Calculations on Ga3PAsSb in P3m1 with PBE yield a unit cell volume of 148.9 Å³ and a number of atoms in the cell of 6.
With r2SCAN, we obtain for Zr4Be2Al2C7 in P-3m1, No. 164 a volume of the conventional unit cell (15 atoms) of 176.5 Å³.
Calculations on CrIr3 in Pm-3m, No. 221 with vdW-DF yield a volume of the conventional unit cell of 57.63 Å³ and a number of atoms in the cell of 4.
Calculations on SrSnSSe in Pmm2 with PET-OMAD-S (machine-learned potential) yield a volume of the unit cell (4 atoms) of 109.1 Å³.